r2SCAN predicts that Ge4O7F in Imm2 has a smallest principal value of ħω_p of 2.98 eV, a second-highest principal plasma energy divided by the highest of 0.95, a flat-surface solar absorptance of 64 %, a visible light transmittance of a film 200 nm thick of 44 %, a plasmonic figure of merit −ε′/ε″ at 555 nm of 0.00 and a reflectance (555 nm) of 2 %.

r²SCAN+rVV10 predicts that Ca2La2TeSe3 in R-3m has a smallest principal value of ħω_p of 3.19 eV, a second-highest principal plasma energy divided by the highest of 1, a flat-surface solar absorptance of 64 %, a visible light transmittance of a film 200 nm thick of 10 %, a plasmonic figure of merit −ε′/ε″ at 555 nm of 0.00 and a reflectance (555 nm) of 10 %.

r2SCAN predicts that Li2SrZn2Si2 in R-3m has a smallest principal value of ħω_p of 2.13 eV, a second-highest principal plasma energy divided by the highest of 1, a flat-surface solar absorptance of 60 %, a visible light transmittance of a film 10 nm thick of 36 %, a plasmonic figure of merit −ε′/ε″ at 633 nm of 0.00 and a reflectance (633 nm) of 39 %.